First-principles data

According to MACE-MPA-0 (machine-learned potential), SrLaGaO4 (I4mm) has a unit-cell volume (Z = 2) of 190.7 Å³.
At the vdW-DF2 level, rhombohedral AlIn3P3Sb (R3m, #160) shows a unit cell volume (hexagonal axes, 24 atoms) of 703.6 Å³.
At the HSE06 hybrid DFT level, CsRbPdCl4 (Pmmm) shows a volume of the unit cell of 254.3 Å³ and a number of atoms in the cell of 7.
According to MACE-MPA-0+D3(BJ) (machine-learned potential), tetragonal barium zirconium lead oxide (Ba2ZrPbO6) (P4/mmm, #123) has a cell volume (Z = 1) of 156.2 Å³.